Calculated properties

1. melt-quenched amorphous TiO2-ZrO2 (molar ratio 56:44): r2SCAN+rVV10 (remark: a learned potential made the glass) electronic dielectric constant 5.29, static dielectric constant 27.6
2. melt-quenched amorphous In2O3–HfO2–ZnO (39.9 mol% In2O3, 35 mol% HfO2, 25.2 mol% ZnO): r2SCAN+rVV10 (remark: a learned potential made the glass) electronic dielectric constant 4.31, static dielectric constant 17.3
3. amorphous Al39Hf37Nb24 oxide: r2SCAN+rVV10 (remark: a learned potential made the glass) electronic dielectric constant 4.03, static dielectric constant 16.6
4. melt-quenched amorphous B25C48H27 (2.213 g/cm3): r2SCAN+rVV10 (remark: a learned potential made the glass; the glass is under strong stress) electronic dielectric constant 9.38, static dielectric constant 12.2
5. melt-quenched amorphous La2O3-Ta2O5-ZrO2 (molar ratio 72.2:13:14.8): r2SCAN+rVV10 (remark: a learned potential made the glass) electronic dielectric constant 4.26, static dielectric constant 24.7
6. melt-quenched amorphous Si0.87Ca0.13O0.48N0.93: r2SCAN+rVV10 (remark: a learned potential made the glass) electronic dielectric constant 3.43, static dielectric constant 7.84
7. melt-quenched amorphous Se64Sb20Si16: r2SCAN+rVV10 (remark: a learned potential made the glass) electronic dielectric constant 7.12, static dielectric constant 13.1
8. amorphous Sn69Si23In8 oxide: r2SCAN+rVV10 (remark: a learned potential made the glass) electronic dielectric constant 3.70, static dielectric constant 12.1
9. melt-quenched amorphous SiO2–GeO2–P2O5 (65.6 mol% SiO2, 31.8 mol% GeO2, 2.6 mol% P2O5): r2SCAN+rVV10 (remark: a learned potential made the glass; the cells have voids) electronic dielectric constant 2.29, static dielectric constant 4.46
10. amorphous Hf54Y38Al8 oxynitride with 19% N: r2SCAN+rVV10 (remark: a learned potential made the glass) electronic dielectric constant 4.56, static dielectric constant 19.8
11. amorphous Si68Al18P14 oxide: r2SCAN+rVV10 (remark: a learned potential made the glass) electronic dielectric constant 2.20, static dielectric constant 4.16
12. melt-quenched amorphous ZrO2-GeO2-TeO2 (molar ratio 90:5:5): r2SCAN+rVV10 (remark: a learned potential made the glass) electronic dielectric constant 4.66, static dielectric constant 23.2
13. melt-quenched amorphous HfO2–Al2O3–ZrO2 (69.5 mol% HfO2, 22 mol% Al2O3, 8.5 mol% ZrO2): r2SCAN+rVV10 (remark: a learned potential made the glass) electronic dielectric constant 3.89, static dielectric constant 17.4
14. melt-quenched amorphous HfO2–Lu2O3 (66.7 mol% HfO2, 33.3 mol% Lu2O3): r2SCAN+rVV10 (remark: a learned potential made the glass) electronic dielectric constant 4.07, static dielectric constant 16.7
15. amorphous Ta61Ge39 oxide: r2SCAN+rVV10 (remark: a learned potential made the glass) electronic dielectric constant 3.64, static dielectric constant 13.1